{"formula": "BaRh2Si", "sg": "R-3m", "xc": "HSE06 hybrid DFT", "cell volume (hexagonal axes) [Å³]": 253.8, "number of atoms in the cell": 12}
{"formula": "Ti3MoC2N2", "sg": "Cmmm", "xc": "DFT (PBEsol)", "unit-cell volume [Å³]": 154.3, "number of atoms in the cell": 16}
{"formula": "silver", "xc": "PET-OMAD-S (machine-learned potential)", "cell volume (4 atoms) [Å³]": 66.42}
{"formula": "HgP", "sg": "Pa-3", "xc": "r2SCAN meta-GGA", "conventional cell volume [Å³]": 361.1, "number of atoms in the cell": 16}
{"formula": "Sr2Ni6Sn", "sg": "C2/m", "xc": "PET-OMat-S (machine-learned potential)", "volume of the unit cell [Å³]": 308.2, "number of formula units Z": 2}
{"formula": "Ta4FeCu3", "sg": "P4/mmm", "xc": "HSE06 hybrid DFT", "unit-cell volume [Å³]": 118.1, "number of formula units Z": 1}
{"formula": "Ca4Bi3SbSe8F4", "sg": "I4mm", "xc": "rev-vdW-DF2", "unit cell volume (40 atoms) [Å³]": 944.3}
{"formula": "WMoGeSi3", "sg": "P4mm", "xc": "DFT-LDA", "unit cell volume [Å³]": 81.34, "number of formula units Z": 1, "volume per atom [Å³]": 13.56}
{"formula": "LaYTi2O6", "sg": "P4/mmm", "xc": "MACE-MPA-0 (machine-learned potential)", "unit-cell volume [Å³]": 121.1, "number of formula units Z": 1}
{"formula": "CsMg3CdBi3", "sg": "Pmm2", "xc": "r2SCAN+D3(BJ)", "cell volume V (8 atoms) [Å³]": 264.7}
{"formula": "K4GaBr7", "sg": "C2", "xc": "r2SCAN+rVV10", "unit cell volume [Å³]": 839.8, "number of formula units Z": 2}
{"formula": "La3Pt3In3H2", "sg": "P-62m", "xc": "r2SCAN meta-GGA", "unit-cell volume (11 atoms) [Å³]": 222.1}
{"formula": "K2PtNp3O12", "sg": "R-3m", "xc": "r2SCAN meta-GGA", "conventional cell volume (hexagonal axes) [Å³]": 934.7, "number of formula units Z": 3}
{"formula": "Ge2Sn", "sg": "P-3m1", "xc": "PET-OMAD-S (machine-learned potential)", "cell volume (6 atoms) [Å³]": 159.8, "volume per atom [Å³]": 26.63}
{"formula": "TaNbO5", "sg": "Pmn21", "xc": "PET-MAD-S 1.6 (machine-learned potential)", "volume of the conventional unit cell [Å³]": 194.5, "number of atoms in the cell": 14}
{"formula": "Li2MoTe3", "sg": "Cmc21", "xc": "r2SCAN meta-GGA", "conventional cell volume [Å³]": 2512, "number of formula units Z": 16, "volume per atom [Å³]": 26.17}
{"formula": "Ca2EuLa3Zn3In3", "sg": "Imm2", "xc": "HSE12s", "unit cell volume [Å³]": 700.8, "number of formula units Z": 2}
{"formula": "Cu2MgO4", "sg": "Pbcm", "xc": "r2SCAN meta-GGA", "cell volume V [Å³]": 272.4, "number of atoms in the cell": 28}
{"formula": "Cd2SSe", "sg": "R3m", "xc": "DFT-LDA", "cell volume (hexagonal axes) [Å³]": 308.7, "number of formula units Z": 3}
{"formula": "kesterite Cu2HgSnSe4", "xc": "HSE06 hybrid DFT", "unit cell volume [Å³]": 399.4, "number of formula units Z": 2, "volume per atom [Å³]": 24.96}
{"formula": "TiCu2P2", "sg": "P-3m1", "xc": "r2SCAN meta-GGA", "unit-cell volume (Z = 1) [Å³]": 71.25, "volume per atom [Å³]": 14.25}
{"formula": "Pb4Se3S", "sg": "Cm", "xc": "r2SCAN meta-GGA", "unit cell volume [Å³]": 596.3, "number of formula units Z": 2, "volume per atom [Å³]": 37.27}
{"formula": "rock salt lead telluride", "xc": "r2SCAN+rVV10", "unit cell volume [Å³]": 273.6, "number of atoms in the cell": 8}
{"formula": "gamma-titanium aluminide", "sg": "P4/mmm", "xc": "r2SCAN meta-GGA", "unit cell volume [Å³]": 32.11, "number of formula units Z": 1}
{"formula": "PbSnI4", "sg": "P3m1", "xc": "rev-vdW-DF2", "conventional cell volume (Z = 1) [Å³]": 248.6}
{"formula": "Zr3Tc3SiP2", "sg": "P-62m", "xc": "r2SCAN meta-GGA", "unit cell volume [Å³]": 140.3, "number of atoms in the cell": 9}
{"formula": "Sr5W3O14", "sg": "Aea2", "xc": "r2SCAN meta-GGA", "unit cell volume [Å³]": 1263, "number of atoms in the cell": 88}
{"formula": "PbO", "sg": "Ibam", "xc": "r2SCAN meta-GGA", "cell volume [Å³]": 331.2, "number of atoms in the cell": 16}
{"formula": "La29As24Te4Se3", "sg": "C2/m", "xc": "r2SCAN+rVV10", "unit-cell volume (Z = 2) [Å³]": 3686, "volume per atom [Å³]": 30.72}
{"formula": "Na2GeSe3", "sg": "P21/c", "xc": "r2SCAN+rVV10", "unit cell volume [Å³]": 621.6, "number of formula units Z": 4}
{"formula": "Sc2CuGa3", "sg": "P3m1", "xc": "HSE06 hybrid DFT", "volume of the conventional unit cell [Å³]": 104.5, "number of atoms in the cell": 6}
{"formula": "rock salt cadmium oxide", "xc": "DFT (PBEsol)", "volume of the conventional unit cell (Z = 4) [Å³]": 104.3}